Calculations on antimony-121 Mössbauer spectra of Pt3SnSb5 in P2/m with DFT-r2SCAN yield a mean isomer shift against InSb of -0.26 mm/s.
Calculations on antimony-121 Mössbauer spectra of TaVSb4 in Cm with DFT-r2SCAN yield a mean isomer shift against InSb of 0.00 mm/s.
With r2SCAN+rVV10, we obtain for antimony-121 Mössbauer spectra of ordered Rb1.5K0.5AuSb in Pm a mean isomer shift against InSb of 1.01 mm/s.
Calculations on antimony-121 Mössbauer spectra of Sb5Se in Imm2 with r2SCAN+rVV10 yield a mean isomer shift against InSb of -2.89 mm/s.
Calculations on antimony-121 Mössbauer spectra of SnSb3Te6 in Cm with r2SCAN+rVV10 yield a mean isomer shift against InSb of -5.83 mm/s.
Calculations on antimony-121 Mössbauer spectra of CaSb3 in C2/m with r2SCAN+rVV10 yield a mean isomer shift against InSb of -1.40 mm/s.